Calculated properties

Formula; Space group; Method; Result
potassium lithium cobalt chloride (KLiCoCl4); P2_1/m; r2SCAN+U+rVV10; "energy above the convex hull 67 meV per atom; theoretical density 2.41 g/cm³"
CaCoCl4; Cmcm; r2SCAN+U+rVV10; "energy above the convex hull 70 meV per atom; theoretical density 2.59 g/cm³"
RbCuHg2I6; P1; r2SCAN+rVV10; "energy above the convex hull 43 meV per atom; crystal binding energy relative to isolated atoms 2.06 eV per atom; theoretical density 5.31 g/cm³; DFT+SOC formation energy -0.538 eV per atom"
Li2O12P3Ti2; Pbcn; r2SCAN+U; "energy above the convex hull 0.0 meV per atom; theoretical density 2.91 g/cm³"